First-principles data

| Crystal | Symmetry | System | Functional | Remark | Result |
|---|---|---|---|---|---|
| bulk 2H-WSe2 | - | migration of the Br interstitial, singly negative | r2SCAN | r2SCAN's barrier changed by -0.36 eV from the smaller supercell to the larger, so it may not be converged in the cell's size | migration barrier in the (0 0 1) plane 1.54 eV |
| Nd3Si2S8Br | #15 | Br vacancy migration, ion charge: -1, path: the easiest | r2SCAN on a learned potential's paths | - | migration energy 1.66 eV |
| α-quartz SiO2 | - | migration of the Pd interstitial, singly positive, unpaired electrons: 1 | HSE06 | - | [0 0 1] migration barrier 0.39 eV |
| Ca2Ti7O16 | #148 | O vacancy migration, ion charge: -2, path: the easiest | r2SCAN on a learned potential's paths | - | migration energy 1.39 eV |
| AlN | - | O migration by the interstitial mechanism, wurtzite, charge 0 | RPA+ on HSE06's orbitals | r2SCAN's value in the smaller cell, where this and the later corrections are taken, differs from the larger cell's by 0.25 eV; this method missed its lab check | barrier to long-range migration in 3D 2.00 eV |
| orthorhombic Si2N2O | - | migration of the H interstitial, singly negative | HSE06 | - | [0 1 0] migration barrier 0.92 eV |
| ordered crystalline InGaZnO4 | - | migration of the Ag interstitial, doubly positive, unpaired electrons: 1 | r2SCAN | In r2SCAN a form with the displaced host atom further from the guest, or the host further rearranged, lies up to 0.2 eV below the lowest compact form; this method missed its lab check | [0 1 0] migration barrier 0.73 eV |
| monoclinic ZrO2 | - | Va(Zr)-mediated Si(Zr) diffusion, net charge -4 | RPA+ on r2SCAN's orbitals | this method missed its lab check | migration barrier in the (0 1 -1) plane 4.57 eV |
| diamond-cubic Si | - | migration of the Na interstitial, singly positive | r2SCAN | - | E_mig for 3D diffusion 1.20 eV |
| bixbyite Sc2O3 | - | migration of the Ge interstitial, net charge 0 | HSE06 | - | E_mig for 3D diffusion 1.37 eV |
| SiC | - | Ge migration by the vacancy mechanism, 4H, on Si's site, paired with a vacancy of Si, charge 0, unpaired electrons: 2 | r2SCAN | this method missed its lab check | migration energy (at least along the [2 1 0] direction) 4.68 eV |
| BiO2 | #15 | O vacancy migration, ion charge: -2, path: the easiest | HSE06 on a learned potential's paths | - | migration energy 0.55 eV |